Calculated properties

## BaGaGeH (space group P3m1)
DFT-r2SCAN results
unit cell volume (Z = 1): 85.16 Å³

## Ti4CO3 (space group Pm-3m)
DFT-r2SCAN results
unit cell volume: 78.46 Å³
number of atoms in the cell: 8

## L12 Ni3Sn (space group Pm-3m)
DFT-r2SCAN results
unit cell volume: 50.16 Å³
number of formula units Z: 1

## ordered Cd0.5Zn0.5Se0.875Te0.125 (space group P3m1)
BLYP results
unit cell volume: 455.0 Å³
number of atoms in the cell: 16
volume per atom: 28.44 Å³

## ZrW2MoSi8 (space group Pmmm)
r²SCAN+D3(BJ) results
unit cell volume: 166.7 Å³
number of atoms in the cell: 12
volume per atom: 13.90 Å³

## CsRbBr2 (space group R-3m)
PET-OMAD-S (machine-learned potential) results
unit cell volume (hexagonal axes): 517.8 Å³
number of formula units Z: 3
volume per atom: 43.15 Å³

## zinc-blende SiGe (space group F-43m)
SevenNet-l3i5 (machine-learned potential) results
unit cell volume: 174.9 Å³
number of formula units Z: 4

## La7YO12 (space group Pm)
PET-OMat-S (machine-learned potential) results
unit cell volume (Z = 1): 315.3 Å³

## Ta3Nb3C2N4 (space group P-3m1)
MACE-MPA-0 (machine-learned potential) results
unit cell volume: 133.8 Å³
number of formula units Z: 1

## Na2SnS2F2 (space group R-3m)
DFT-r2SCAN results
unit cell volume (hexagonal axes, 21 atoms): 409.5 Å³

## BaHg2InTe4 (space group P222)
DFT-r2SCAN results
unit cell volume (Z = 2): 566.9 Å³

## Mg2Cd4ZnS7 (space group R-3m)
PET-OMAD-S (machine-learned potential) results
unit cell volume (hexagonal axes, Z = 3): 776.7 Å³

## Ag2AlBS4 (space group I-4)
DFT-r2SCAN results
unit cell volume: 298.3 Å³
number of atoms in the cell: 16
volume per atom: 18.64 Å³

## delta-H4NBr
revPBE results
unit cell volume: 70.84 Å³
number of formula units Z: 1

## rock-salt LaN
MACE-MPA-0 (machine-learned potential) results
unit cell volume (Z = 4): 149.0 Å³

## Hg3Te2S (space group C2)
DFT-PBEsol results
unit cell volume (Z = 4): 672.7 Å³

## RbNa3Ga4Se6 (space group C2/m)
r²SCAN+rVV10 results
unit cell volume: 711.2 Å³
number of formula units Z: 2

## FeTi3S6 (space group P-31c)
DFT-r2SCAN results
unit cell volume (Z = 2): 360.6 Å³
volume per atom: 18.03 Å³

## BaLu2ZnO5 (space group P4mm)
r²SCANh results
unit cell volume (Z = 1): 127.4 Å³
volume per atom: 14.15 Å³

## IrPt2PdSi4 (space group Pm)
PET-OMAD-S (machine-learned potential) results
unit cell volume: 116.4 Å³
number of formula units Z: 1
volume per atom: 14.55 Å³

## CdZnS2 (space group P3m1)
DFT-PBEsol results
unit cell volume: 87.71 Å³
number of atoms in the cell: 4

## Rh4NiPdZn6 (space group I4/mmm)
MACE-MPA-0 (machine-learned potential) results
unit cell volume: 328.6 Å³
number of formula units Z: 2

## Zn16Ti7SiO32 (space group C2)
r²SCANh results
unit cell volume (112 atoms): 1183 Å³

## CsCl-type TiBe
DFT-PBEsol results
unit cell volume: 24.54 Å³
number of formula units Z: 1